1. YTiPt$_{6}$ in #123: DFT-PBEsol volume of the unit cell 126.2 Å³, number of atoms in the cell 8
2. HfMnTe4 in P-3m1: r2SCAN+rVV10 cell volume (6 atoms) 173.5 Å³, volume per atom 28.92 Å³